r2SCAN meta-GGA gives Ti4Co2Al5 (P2/m) an elastic tensor component C11 of 244 GPa, an elastic tensor component C12 of 58.4 GPa, an elastic tensor component C13 of 72.2 GPa, an elastic tensor component C22 of 222 GPa, an elastic tensor component C23 of 76.9 GPa and an elastic tensor component C33 of 244 GPa. r2SCAN meta-GGA gives calcite-type GaBO3 (R-3c) an elastic tensor component C11 of 457 GPa, an elastic tensor component C12 of 167 GPa, an elastic tensor component C13 of 113 GPa, an elastic tensor component C33 of 297 GPa, an elastic tensor component C44 of 93.4 GPa and an elastic tensor component C14 of 16.8 GPa. r2SCAN meta-GGA predicts that orthorhombic V4NbB6 (Cmmm, orthorhombic) has an elastic tensor component C11 of 645 GPa, an elastic tensor component C12 of 94.0 GPa, an elastic tensor component C13 of 152 GPa, an elastic tensor component C22 of 648 GPa, an elastic tensor component C23 of 151 GPa and an elastic tensor component C33 of 518 GPa. r2SCAN meta-GGA gives CaPt3 (R-3m) an elastic tensor component C11 of 261 GPa, an elastic tensor component C12 of 117 GPa, an elastic tensor component C13 of 109 GPa, an elastic tensor component C33 of 296 GPa, an elastic tensor component C44 of 54.0 GPa and an elastic tensor component C14 of 13.1 GPa. r2SCAN meta-GGA gives monoclinic Ti2Te (C2/m, monoclinic) an elastic tensor component C44 of 57.1 GPa, an elastic tensor component C55 of 26.6 GPa, an elastic tensor component C66 of 63.7 GPa, an elastic tensor component C15 of -0.8 GPa, an elastic tensor component C25 of 5.2 GPa and an elastic tensor component C35 of -3.9 GPa. r2SCAN meta-GGA gives monoclinic TaCu3TeSe2S (Cm, monoclinic) an elastic tensor component C11 of 67.9 GPa, an elastic tensor component C12 of 28.2 GPa, an elastic tensor component C13 of 18.5 GPa, an elastic tensor component C22 of 69.7 GPa, an elastic tensor component C23 of 19.9 GPa and an elastic tensor component C33 of 82.0 GPa. r2SCAN meta-GGA predicts that tetragonal GaPdMg4 (I422, tetragonal) has an elastic tensor component C11 of 77.6 GPa, an elastic tensor component C12 of 69.0 GPa, an elastic tensor component C13 of 40.6 GPa, an elastic tensor component C33 of 120 GPa, an elastic tensor component C44 of 37.0 GPa and an elastic tensor component C66 of 37.0 GPa. r2SCAN+rVV10 gives SrCa3Se4 (Cmmm) an elastic tensor component C11 of 96.5 GPa, an elastic tensor component C12 of 18.1 GPa, an elastic tensor component C13 of 41.0 GPa, an elastic tensor component C22 of 119 GPa, an elastic tensor component C23 of 18.3 GPa and an elastic tensor component C33 of 95.9 GPa. r2SCAN meta-GGA gives tetragonal In3CuRh4 (P4/mmm, tetragonal) an elastic tensor component C11 of 293 GPa, an elastic tensor component C12 of 93.8 GPa, an elastic tensor component C13 of 148 GPa, an elastic tensor component C33 of 242 GPa, an elastic tensor component C44 of 99.0 GPa and an elastic tensor component C66 of 42.2 GPa.